Calculated properties

r²SCAN+rVV10 gives CuAlP₂S₆ in R3 a piezoelectric coefficient e33 along the direction of its maximum of 0.19 C/m², a maximum longitudinal piezoelectric coefficient d33 of 4.0 pC/N, a maximum longitudinal piezoelectric voltage coefficient of 66.4 mV m/N, a max. piezoelectric shear coefficient d_shear of 7.8 pC/N, a piezoelectric d coefficient for hydrostatic loading of 2.2 pC/N and a highest piezoelectric coupling k² for thickness-longitudinal vibration of 0.7 %.